DFT results

Crystal & Space group & Case & Method & Remark & Result \\
\hline
In0.5Al0.5As/GaAs0.4375Sb0.5625 on InP(110) & - & - & HSE06 with spin–orbit coupling & - & conduction band offset E_c(GaAs0.4375Sb0.5625) − E_c(In0.5Al0.5As) 0.017 eV; valence band offset E_v(In0.5Al0.5As) − E_v(GaAs0.4375Sb0.5625) -0.741 eV; calculated E_g(In0.5Al0.5As) 1.420 eV; calculated E_g(GaAs0.4375Sb0.5625) 0.695 eV \\
orthorhombic InAu2Bi & #51 & - & r2SCAN meta-GGA & - & cell parameter a 5.615 Å; lattice parameter b 4.449 Å; c lattice constant 7.784 Å; density ρ 12.26 g/cc; mean nearest-neighbor separation 2.871 Å; mean bond length at the Bi site for 6-fold coordination 2.939 Å \\
orthorhombic Ru2CuAl3 & #65 & - & HISS & - & softest optical mode frequency at q = 0 (negative if unstable) 158.1 cm-1 \\
LiMnTe2 & P-3m1 & - & r2SCAN meta-GGA & - & magnetic moment per atom 1.00 μ_B/atom \\
monoclinic AuAl2TiS5 & #12 & - & r²SCAN+rVV10 & the magnetic order is undecided & magnetic moment per atom 0.11 μ_B/atom \\
trigonal TiW3O8 & #156 & - & r²SCAN+U & - & density ρ 9.23 g/cc \\
triclinic KCoIr2Te8 & #2 & - & r2SCAN meta-GGA & - & formation energy -0.36 eV/atom \\
Cs3RbPb2SnSi & Cc & start: r²SCAN & G0W0 from r²SCAN & - & minimum direct G0W0 band gap (r2SCAN starting point) 1.72 eV; minimum direct gap minus fundamental gap from G0W0 on top of r2SCAN 0.10 eV \\
hexagonal lithium phosphide & - & - & HSE06 with spin–orbit coupling & - & undoped conductivity σ along lattice vector a divided by scattering time τ at 900 K 0.0031 ×10¹⁸ per Ω m s; relaxation-time-normalized electrical conductivity of the undoped crystal parallel to the c axis at 900 K 0.0033 ×10¹⁸ per Ω m s \\
orthorhombic ordered In0.5Ga0.5As0.5Sb0.5 & #25 & neutral antisite In on the As sublattice (In(As)) (site 3 of 3), 24-atom cell, from the pure elements & HSE06 hybrid DFT & doubtful: it includes the strain energy of another functional's geometry & defect formation energy 2.22 eV \\
Ga2AlAsTe3 & Cm & - & r²SCAN+rVV10 and r²SCAN & signs depend on the cell's orientation & piezoelectric stress constant (e31) -0.13 C m⁻²; piezoelectric stress constant (e32) -0.13 C m⁻²; piezoelectric stress constant (e33) -0.13 C m⁻²; piezoelectric stress constant (e35) 0.02 C m⁻² \\
FeNbO4 & C2/m & - & r²SCAN+U & - & energy above the hull (EAH) 0.0 meV atom⁻¹; density ρ 4.60 g/cc \\